DFT results

compound & symmetry & functional & field gradient Vzz (Ti) [×10²¹ V/m²] & field gradient's asymmetry (Ti) & quadrupole coupling size (Ti) [MHz] & highest NQR line (Ti) [MHz] & field gradient Vzz (V) [×10²¹ V/m²] & field gradient's asymmetry (V) \\
\hline
TiVAu & P4/nmm & r²SCAN & 0.59 & 0.00 & 3.49 & 0.749 & 0.70 & 0.00 \\